Computed values

monoclinic bismuth indium selenide (BiInSe2) (P21/m, No. 11) by hybrid DFT (HSE06) (remark: without spin-orbit coupling) => theoretical energy gap 0.29 eV
orthorhombic BaCaCdPAs (Cmc21, No. 36) by HSEsol => theoretical energy gap 1.48 eV